Simulation summary

Task: estimate the DFT (r2SCAN) result for Be2Hg4Te5Se [Cm].
Answer: average volume per atom 29 A^3/atom

Task: estimate the DFT (r2SCAN) result for Ta4NbRu [Cmmm].
Answer: real relative permittivity (n² − k²) at 633 nm 2.1 and Im(ε) at 633 nm 32

Q: What does DFT (r2SCAN) give for CrRh3Zn2 [P4/mmm, no. 123]?
A: The bulk modulus K is 199 GPa.

Q: What does hybrid DFT (HSE06) give for V_O in cuprite (Cu2O) (remark: shallow levels aren't counted)?
A: The only stable charge state is 0 e.